1. BaCdP2O7 (P-1), holes: r2SCAN + SOC (remark: The holes are so heavy that they may hop rather than move in bands, which the calculation assumes) thermopower S with 1e+18 carriers/cm³ at 600 K 800 uV/K, thermopower S with 1e+19 carriers/cm³ at 600 K 602 uV/K, thermopower S with 1e+20 carriers/cm³ at 600 K 403 uV/K, thermopower S with 1e+21 carriers/cm³ at 600 K 206 uV/K
2. orthorhombic NbNiTe5 (Cmcm), negative charge carriers (e⁻): HSE06 + SOC thermopower S with 1e+18 carriers/cm³ at 600 K 1 uV/K, thermopower S with 1e+19 carriers/cm³ at 600 K 1 uV/K, thermopower S with 1e+20 carriers/cm³ at 600 K 2 uV/K, thermopower S with 1e+21 carriers/cm³ at 600 K 2 uV/K
3. tetragonal NdSF (P4/nmm), negative charge carriers (e⁻): DFT-HSE06 thermopower S with 1e+18 carriers/cm³ at 600 K -472 uV/K, thermopower S with 1e+19 carriers/cm³ at 600 K -277 uV/K, thermopower S with 1e+20 carriers/cm³ at 600 K -108 uV/K
4. omeiite (OsAs2) (Pnnm), electrons: r2SCAN + SOC (remark: The undoped crystal's own electrons and holes change the coefficient by 10 μV/K or more up to 10¹⁸ per cm³ at 600 K and up to 10¹⁹ at 900 K, and the second set's often at heavier doping and lower temperature too. Those values hang on the gap, and on giving electrons and holes the same relaxation time. r2SCAN usually makes a gap too narrow. HSE06 gives these bands a gap of 1.20 eV) thermopower S with 1e+18 carriers/cm³ at 600 K -675 uV/K, thermopower S with 1e+19 carriers/cm³ at 600 K -513 uV/K, thermopower S with 1e+20 carriers/cm³ at 600 K -318 uV/K, thermopower S with 1e+21 carriers/cm³ at 600 K -139 uV/K
5. La3Ga5SiO14 (P3), electrons: r2SCAN + SOC thermopower S with 1e+18 carriers/cm³ at 600 K -478 uV/K, thermopower S with 1e+19 carriers/cm³ at 600 K -283 uV/K, thermopower S with 1e+20 carriers/cm³ at 600 K -114 uV/K
6. trigonal SrHfTeO6 (P-31c), p-type conduction: r2SCAN + SOC thermopower S with 1e+18 carriers/cm³ at 600 K 793 uV/K, thermopower S with 1e+19 carriers/cm³ at 600 K 595 uV/K, thermopower S with 1e+20 carriers/cm³ at 600 K 397 uV/K, thermopower S with 1e+21 carriers/cm³ at 600 K 202 uV/K
7. orthorhombic HgCd2Se2S (Cmc21), negative charge carriers (e⁻): r2SCAN + SOC (remark: The undoped crystal's own electrons and holes change the coefficient by 10 μV/K or more up to 10¹⁸ per cm³ at 900 K, and the second set's often at heavier doping and lower temperature too. Those values hang on the gap, and on giving electrons and holes the same relaxation time. r2SCAN usually makes a gap too narrow. HSE06 gives these bands a gap of 1.11 eV) thermopower S with 1e+18 carriers/cm³ at 600 K -270 uV/K, thermopower S with 1e+19 carriers/cm³ at 600 K -112 uV/K
8. orthorhombic LaInS3 (Pnma), negative charge carriers (e⁻): HSE06 + SOC thermopower S with 1e+18 carriers/cm³ at 600 K -574 uV/K, thermopower S with 1e+19 carriers/cm³ at 600 K -377 uV/K, thermopower S with 1e+20 carriers/cm³ at 600 K -190 uV/K, thermopower S with 1e+21 carriers/cm³ at 600 K -39 uV/K